Simulation summary

Ni4Pd2Pt3 (#12) | r²SCAN | density of states at the Fermi energy: 1.12 per eV per atom
Hf5BSb3 (#193), (10-10) facet | the study of adsorption in BEEF-vdW (on RPBE's structures) | BEEF-vdW error estimate for E_ads(O): 0.35 eV
GaAs0.927N0.073 (#216), random substitutional alloy | r²SCAN | mean first-shell distance R for Ga–As pairs: 2.45 Å | mean first-shell distance R for Ga–N pairs: 2.07 Å
MgInAlSe3S (#1) | GGA-PBEsol | average electron effective mass: 0.21 mₑ
NaAlF4 (#63) | r²SCAN | energy above hull (E_hull): 2 meV atom⁻¹ | energy of cohesion: 4.98 eV/atom | crystallographic density Dx: 2.95 g/cm³
La3Pd7Au2 (R-3m) | r²SCAN | volume-specific absorption cross-section σ_abs/V of a small sphere in H₂O (400–700 nm): 15 μm²/μm³ | volume-specific absorption cross-section σ_abs/V of a small sphere in H₂O (700–1350 nm): 4.7 μm²/μm³
Ca2Y3Te6 (#12) | r2SCAN+rVV10 | calcium 3d density of states at the Fermi energy per eV per calcium atom: 0.23 | yttrium 4d density of states at the Fermi energy per eV per yttrium atom: 0.70 | tellurium 5s density of states at the Fermi energy per eV per tellurium atom: 0.002 | tellurium 5p density of states at the Fermi energy per eV per tellurium atom: 0.043
Cu2ZnIn2S5 (#21) | HSE06+D3 | calculated band gap Eg: 1.62 eV
A15 Nb3Ir | vdW-DF2 (remark: doubtful: it includes the strain energy of another functional's geometry) | E_form: -0.36 eV/atom
Cs2Co2Mo3O12 (#19) | r2SCAN+U shifted to the HSE06 gap | energy at which direct absorption first reaches 1 per micrometre: 4.01 eV | calculated excess of the optical onset over the energy gap: 0.03 eV | energy at which direct absorption first reaches 10 per micrometre: 4.50 eV | direct absorption coefficient at 589 nm: 0.00 per μm | maximum theoretical PV efficiency for a 0.5-micrometer-thick absorber (direct absorption only): 0.0 %
Rb3InS3 (#12) | r2SCAN+rVV10 | Rb RMS displacement per axis at 298 K: 0.174 Å | In RMS displacement per axis at 298 K: 0.132 Å | S RMS displacement per axis at 298 K: 0.158 Å
GaAs/MgSSe (Se fraction 0.3125) heterojunction, pseudomorphic on GaAs(110) | HSE06 + SOC | Ev(GaAs) - Ev(MgS0.6875Se0.3125): 2.24 eV | calculated Eg(GaAs): 1.30 eV | calculated Eg(MgS0.6875Se0.3125): 3.99 eV
MnO(SO4) (#15) | r2SCAN+U | magnetic transition temperature from mean-field theory (MFT): 295 K | θCW: -313 K | spin-wave bandwidth: 49 meV | largest spin-wave velocity: 24 km/s | spin-wave velocity along the slowest direction: 1.7 km/s
La3MgAl8 (R3m) | r²SCAN | nearest-neighbour spacing d(Al–Al): 2.82 Å | shortest La–Al distance: 3.28 Å | shortest Mg–Al distance: 3.30 Å
GeSi6C6Sn (#8), neutral Si vacancy (V_Si) (site 5 of 6), 28-atom cell | r2SCAN+SOC | density of states within about 0.4 eV of the Fermi energy: 0.031 states/eV per atom
Ag2ZnSnTe2S2 (#42) | r2SCAN + SOC (remark: The undoped crystal's own electrons and holes change the coefficient by 10 μV/K or more up to 10²⁰ per cm³ at 300 K, up to 10²⁰ at 600 K and up to 10²⁰ at 900 K, and the second set's often at heavier doping and lower temperature too. Those values hang on the overlap, and on giving electrons and holes the same relaxation time. r2SCAN can close a real gap. HSE06 gives these bands a gap of 0.24 eV) | intrinsic Seebeck coefficient along the a axis at 300 K: 102 μV/K | intrinsic Seebeck coefficient along the a axis at 600 K: 134 μV/K | intrinsic Seebeck coefficient along the a axis at 900 K: 136 μV/K | Seebeck tensor component Sbb at 300 K without doping: -64 μV/K | Seebeck tensor component Sbb at 600 K without doping: -129 μV/K | Seebeck tensor component Sbb at 900 K without doping: -164 μV/K